DFT results

Within SevenNet-l3i5 (machine-learned potential), europium copper gold germanide (Eu$_{2}$CuAu$_{3}$Ge$_{4}$) (#21) is found to have a volume per atom of 21 Å³/atom.

Within DFT-r2SCAN, Ni6PtB3 (P21/m) is found to have a spectral reflectance R(λ) at 450 nm of 49 %, a spectral reflectance R(λ) at 550 nm of 55 %, a spectral reflectance R(λ) at 633 nm of 59 % and a spectral reflectance R(λ) at 650 nm of 59 %.

lanthanum gallium oxide (La$_{3}$GaO$_{6}$) (#36) was studied in DD-r2SCANH with spin-orbit coupling, where its energy by which the lowest direct gap exceeds the band gap with the DD-r2SCANH functional equals 0.13 eV.

Li$_{6}$Ag$_{3}$Sn intermetallic (#123) was studied in DFT-r2SCAN, where its net magnetization equals 0.0 Bohr magnetons per atom.